Simulation summary

formula  space group  method  result
monoclinic RhCoTe<sub>2</sub>Br<sub>2</sub>  Pm, No. 6  rVV10  cell volume (6 atoms) 150.7 Å³; volume per atom 25.11 Å³
HfVN2  Ama2  SevenNet-l3i5 (machine-learned potential)  cell volume (Z = 8) 334.0 Å³
orthorhombic C<sub>4</sub>H<sub>16</sub>Cl<sub>6</sub>N<sub>2</sub>Pt  Immm, No. 71  rVV10  cell volume 767.6 Å³; number of atoms in the cell 58
Hf3Zr3As3P2N  Cm  PET-OMAD-S (machine-learned potential)  cell volume 421.3 Å³; number of atoms in the cell 24
In2GaN3  P-3m1  GFN1-xTB (tight binding)  cell volume 78.53 Å³; number of formula units Z 1
monoclinic nickel diphosphide  -  PBE+U  cell volume (12 atoms) 181.8 Å³
hexagonal intermetallic YIr<sub>2</sub>Al<sub>3</sub>  P6/mmm, No. 191  DFT (r2SCAN)  cell volume (Z = 1) 102.3 Å³
TaGeSi  C2  DFT-PBEsol  cell volume 271.8 Å³; number of formula units Z 6
HfTaSeS3  Pm  rVV10  cell volume 131.7 Å³; number of atoms in the cell 6
rhombohedral Li<sub>2</sub>TaBiSe<sub>6</sub> (lithium tantalum bismuth selenide)  R-3, No. 148  DFT (r2SCAN)  cell volume (hexagonal axes) 711.3 Å³; number of atoms in the cell 30; volume per atom 23.71 Å³
orthorhombic HgGeSe  Pmmn, No. 59  PET-OMAD-S+D3(BJ) (machine-learned potential)  cell volume 135.3 Å³; number of atoms in the cell 6
orthorhombic PdAu<sub>2</sub>O<sub>4</sub> (palladium gold oxide)  Cmmm, No. 65  DFT-PBEsol  cell volume (14 atoms) 205.0 Å³
orthorhombic intermetallic Pd<sub>5</sub>Au<sub>7</sub>  Cmmm, No. 65  DFT (r2SCAN)  cell volume 392.9 Å³; number of atoms in the cell 24; volume per atom 16.37 Å³
cubic ScBiKr<sub>2</sub>F<sub>6</sub>  Fm-3m, No. 225  DFT (r2SCAN)  cell volume (40 atoms) 671.2 Å³; volume per atom 16.78 Å³
orthorhombic RuCoNiSi<sub>6</sub> (ruthenium cobalt nickel silicide)  Imm2, No. 44  DFT (r2SCAN)  cell volume 241.3 Å³; number of formula units Z 2; volume per atom 13.41 Å³
LaAu3Zn9  C2/m  DFT (r2SCAN)  cell volume (26 atoms) 438.9 Å³
tetragonal intermetallic Lu<sub>2</sub>Pd<sub>2</sub>Sn  P4/mbm, No. 127  DFT (r2SCAN)  cell volume (10 atoms) 207.5 Å³
trigonal Mg<sub>2</sub>HgCdTe<sub>4</sub> (magnesium mercury cadmium telluride)  P3m1, No. 156  DFT (r2SCAN)  cell volume 276.8 Å³; number of formula units Z 1
trigonal niobium subcarbide (Nb<sub>2</sub>C)  P-3m1, No. 164  DFT (LDA)  cell volume (3 atoms) 40.72 Å³; volume per atom 13.57 Å³
ZrS  P4/nmm  DFT-PBE  cell volume 72.02 Å³; number of formula units Z 2
orthorhombic Ca<sub>2</sub>HfO<sub>4</sub> (calcium hafnium oxide)  Pbam, No. 55  r2SCAN+rVV10  cell volume (14 atoms) 181.7 Å³; volume per atom 12.98 Å³
CdAs2  P43212  DFT (LDA)  cell volume 632.7 Å³; number of formula units Z 8
cubic intermetallic PtCu<sub>3</sub>  Pm-3m, No. 221  DFT-PBE  cell volume 51.84 Å³; number of atoms in the cell 4
Li2S  P63/mmc  DFT (r2SCAN)  cell volume 84.84 Å³; number of formula units Z 2